Computed values

the Boltzmann equation for a metal (on r2SCAN's electron-phonon coupling, with PBEsol's spin-orbit correction) gives orthorhombic HfN4Sc3 (space group Cmmm, No. 65) a r2SCAN electron mean free path at 300 K, including any spin-orbit correction of 17.1 nm, an intrinsic (phonon-limited) resistivity ρ at 300 K of 10.18 μΩ cm, a r2SCAN square-wire resistivity ρ (w = 8 nm, T = 300 K, any SOC correction included) of 24.9 μΩ cm, a Drude momentum relaxation time of electrons at 300 K in r2SCAN, with any spin-orbit coupling correction included of 18.0 fs, a maximum-to-minimum directional resistivity ratio from r2SCAN with any spin-orbit coupling correction of 1.03 and a ρ_ph(300 K) along the best-conducting direction (r2SCAN, SOC-corrected where applicable) of 10.08 μΩ cm.
the Boltzmann equation for a metal (on r2SCAN's electron-phonon coupling, with PBEsol's spin-orbit correction) gives tetragonal In2Pd8Po (space group P4/mmm, No. 123) a r2SCAN electron mean free path at 300 K, including any spin-orbit correction of 15.3 nm, an intrinsic (phonon-limited) resistivity ρ at 300 K of 26.89 μΩ cm, a r2SCAN square-wire resistivity ρ (w = 8 nm, T = 300 K, any SOC correction included) of 70.8 μΩ cm, a Drude momentum relaxation time of electrons at 300 K in r2SCAN, with any spin-orbit coupling correction included of 25.0 fs, a maximum-to-minimum directional resistivity ratio from r2SCAN with any spin-orbit coupling correction of 1.04 and a ρ_ph(300 K) along the best-conducting direction (r2SCAN, SOC-corrected where applicable) of 26.25 μΩ cm.